tetragonal La2MgNi4Si3 (space group P-4m2, #115) by r2SCAN meta-GGA → width of hyperbolic range 0.00 eV, mean interband ε2 from 800 to 2500 nm 33
La4PtAg3 (space group P4/mmm) by r2SCAN meta-GGA → width of hyperbolic range 0.00 eV, mean interband ε2 from 800 to 2500 nm 23
Hf2Au2Al (space group Cmmm) by r2SCAN meta-GGA → width of hyperbolic range 0.00 eV, mean interband ε2 from 800 to 2500 nm 38
monoclinic Ca2Au3Ge2 (space group C2/m, #12) by r2SCAN meta-GGA → width of hyperbolic range 0.00 eV, mean interband ε2 from 800 to 2500 nm 34
orthorhombic BaAuSn2As (space group Cmcm, #63) by r2SCAN+rVV10 → width of hyperbolic range 0.00 eV, mean interband ε2 from 800 to 2500 nm 39
hexagonal ScZn2 (space group P-62m, #189) by r2SCAN meta-GGA → width of hyperbolic range 0.00 eV, mean interband ε2 from 800 to 2500 nm 34
Ti2Ta3Ru (space group P63/mmc) by r2SCAN meta-GGA → width of hyperbolic range 0.00 eV, mean interband ε2 from 800 to 2500 nm 53
hexagonal Ti5Sn (space group P-62m, #189) by r2SCAN meta-GGA → width of hyperbolic range 0.00 eV, mean interband ε2 from 800 to 2500 nm 39